Computed values

[DFT-r2SCAN] PdBiAs2 (C2/m): heat of formation = -0.2 eV/atom
[RPA@r2SCAN] stishovite (SiO2) (P42/mnm): heat of formation = -2.9 eV/atom; vs experimental value: formation enthalpy = -874.4 kJ/mol (stishovite, 298 K)
[DFT-r2SCAN] PrMo2Si2C (P4/mmm): heat of formation = -0.5 eV/atom
[DFT-r2SCAN] BaOsTeO6 (P312): heat of formation = -1.7 eV/atom
[DFT-r2SCAN] Mg3ScN3 (I4132): heat of formation = -1.1 eV/atom
[DFT-HSE06] PO2F (Pna21): heat of formation = -2.3 eV/atom
[DFT (LDA)] Ni3Au (P63/mmc) (remark: doubtful: it includes the strain energy of another functional's geometry): heat of formation = 0.1 eV/atom
[DFT-r2SCAN] BaGa2S2Se2 (Cccm): heat of formation = -1.4 eV/atom